First-principles data

[GGA-PBEsol] Zn₂NiSc₃ in P4/mmm, tetragonal: density = 5.271 g/cm³, mean nearest-neighbour distance = 2.781 angstrom, cell length a = 3.218 angstrom, c lattice constant = 9.863 angstrom, average Ni-site bond length (8 nearest neighbors) = 2.728 angstrom
[r²SCAN] Au₂HgO₄ in I4₁/a, tetragonal: E_f = -0.29 eV/atom
[r²SCAN] Co₃ScB₂ in P6/mmm, hexagonal, [112̄0] axis strained by +3%, remaining dimensions unchanged: DOS near E_F (about ±0.2 eV) = 0.524 states/eV per atom, strain energy per atom = 10.93 meV atom⁻¹, uniaxial stress (+ tensile, − compressive) = 11.23 GPa
[r²SCAN] Sn₄Ag₂Na₃ in C2/m, monoclinic: Ag 4d projected DOS at the Fermi level (states/eV per Ag atom) = 0.032, Sn 5s projected DOS at the Fermi level (states/eV per Sn atom) = 0.033, Sn 5p projected DOS at the Fermi level (states/eV per Sn atom) = 0.30
[r²SCAN] AgSrBa₄ in C2/c, monoclinic: cohesive energy = 2.16 eV/atom, density = 3.77 g/cm³
[HSE] MnZn₄Se₅ in Cm, monoclinic: theoretical smallest valence-to-conduction band separation at the same k-point = 2.53 eV
[r2SCAN+rVV10 with HSE06 band edges] ordered Mg₀.₅Cd₀.₅Te in Pmn2₁, orthorhombic, Te-on-Cd antisite defect: zero-phonon line (ZPL) for hole capture at q = -2 = 1.37 eV, relaxation energy for hole capture in charge state -2 = 0.35 eV, mean phonon energy ħω for hole capture at q = -2 = 19 meV, Huang–Rhys factor (lower bound) for hole capture in the -2 charge state = 18.7, classical barrier for nonradiative hole capture in charge state -2 = 0.74 eV, emission peak energy for radiative hole capture in charge state -2 = 1.02 eV
[HSE] ordered Ni₂Sn₀.₅Si₀.₅O₄ in F4̄3m, cubic, at p = 4 GPa: theoretical band gap E_g = 3.52 eV
[r²SCAN] Pd₅Nb in Cmmm, orthorhombic: electronic density of states at the Fermi level N(E_F) = 0.56 per eV per atom
[r2SCAN+rVV10] TaHfPd₂Se₆ in C2/m, monoclinic: density = 7.63 g/cm³, E_hull (compound itself excluded from the hull) = 54 meV atom⁻¹, cohesive energy = 4.89 eV/atom, DOS at the Fermi level = 0.13 per eV per atom
[HSE06+SOC] NbBaF₇ in P2₁/m, monoclinic, holes (remark: The holes are so heavy that they may hop rather than move in bands, which the calculation assumes): thermoelectric power (TEP) at 600 K with doping of 1e+18 per cubic centimetre = 837 μV/K, thermoelectric power (TEP) at 600 K with doping of 1e+19 per cubic centimetre = 639 μV/K, thermoelectric power (TEP) at 600 K with doping of 1e+20 per cubic centimetre = 441 μV/K, thermoelectric power (TEP) at 600 K with doping of 1e+21 per cubic centimetre = 245 μV/K
[HSE06+SOC] Se2S in C2, holes: thermoelectric power (TEP) at 300 K with doping of 1e+18 per cubic centimetre = 598 μV/K, thermoelectric power (TEP) at 300 K with doping of 1e+19 per cubic centimetre = 400 μV/K, thermoelectric power (TEP) at 300 K with doping of 1e+20 per cubic centimetre = 206 μV/K, thermoelectric power (TEP) at 300 K with doping of 1e+21 per cubic centimetre = 57 μV/K